PBEsol predicts that magnesium nitride (Mg3N2) (No. 194) has a unit cell volume of 125.7 Å³ and a number of atoms in the cell of 10. MS2 predicts that cubic Laves phase CePt2 has a conventional cell volume (24 atoms) of 453.6 Å³.